Al2 In4 N3 P3 in Cm | GGA-PBE | unit cell volume (Z = 2) 451.6 Å³
Mg1 Pd2 Zr1 in P4/mmm | r²SCAN | cell volume V 69.62 Å³ | number of atoms in the cell 4 | volume per atom 17.41 Å³
Li2 Sb1 Se2 Te2 Y1 in P2/m | r²SCAN | volume of the conventional unit cell (Z = 1) 210.9 Å³
IrBi4Br2 in I4/m | GGA-PBE | unit cell volume (28 atoms) 1056 Å³
NaLi2In3Se3S3 in P31m | r²SCAN | cell volume V (Z = 1) 254.8 Å³
Ge3 La1 Os1 in I4mm | r²SCAN | unit-cell volume (Z = 2) 201.6 Å³
Mg5 O6 Zn1 in C2/m | r²SCAN | unit cell volume 223.4 Å³ | number of atoms in the cell 24
titanium(III) oxide in R3̄c | r²SCAN | unit-cell volume (hexagonal axes, 30 atoms) 309.4 Å³
Bi1 In1 La2 O7 in Imma | r²SCAN | cell volume 651.2 Å³ | number of formula units Z 4
SrLu2O4 in Pnma | r²SCAN | volume of the conventional unit cell 389.5 Å³ | number of formula units Z 4
Ni2 Rh3 V3 in Immm | r²SCAN | unit cell volume 203.7 Å³ | number of atoms in the cell 16
Hf2ZrRu9C3 in P-3m1 | GGA-PBEsol | volume of the conventional unit cell 198.0 Å³ | number of formula units Z 1 | volume per atom 13.20 Å³
B2 O5 W1 in P2₁/c | r²SCAN | unit cell volume 256.3 Å³ | number of atoms in the cell 32
Ba3CoSn2O9 in P-3m1 | r²SCAN+U | volume of the conventional unit cell (Z = 1) 203.6 Å³ | volume per atom 13.57 Å³
Os1 S1 Se1 in Pmn2₁ | r²SCAN | unit-cell volume (6 atoms) 102.2 Å³
Rb1 Se1 Tl1 in R3m | r²SCAN+D3(BJ)-ATM | volume of the unit cell (hexagonal axes) 329.8 Å³ | number of atoms in the cell 9